HfRhGa5 (space group P4/mmm) was studied in r²SCAN, where its electronic density of states at the Fermi level N(E_F) equals 0.30 per eV per atom.
Within r2SCAN shifted to the HSE06 gap, RaAl2Si2O8 (space group P-3) is found to have a photon energy at which the direct absorption coefficient reaches 1 μm⁻¹ of 7.23 eV, a calculated blueshift of the absorption onset from the bandgap of 0.79 eV, a photon energy at which the direct absorption coefficient reaches 10 μm⁻¹ of 7.98 eV, an absorption coefficient at 589 nm from direct transitions of 0.00 per μm and a theoretical maximum power conversion efficiency of a 0.5 μm thick solar cell from direct absorption of 0.0 %.
VSbO4 (space group I4_1md) was studied in r²SCAN, where its elastic tensor component C11 equals 464 GPa, its elastic tensor component C12 equals 16.4 GPa, its elastic tensor component C13 equals 144 GPa, its elastic tensor component C33 equals 442 GPa, its elastic tensor component C44 equals 108 GPa and its elastic tensor component C66 equals 48.6 GPa.
Within r²SCAN, CaGeN2 (space group Pna2_1) is found to have a c-axis hole effective mass of 1.8 m₀, a hole eff. mass (b direction) of 5.0 m₀ and a hole effective mass along the a axis of 8.3 m₀.